Simulation summary

| Crystal | Symmetry | Functional | Result |
|---|---|---|---|
| BeGeAs2 | Pca21 | r2SCAN | cell volume V (Z = 8) 632.3 Å³ |
| Ga4Se3S | P-6m2 | HSE06+D3 | cell volume V 732.5 Å³; number of formula units Z 4; volume per atom 22.89 Å³ |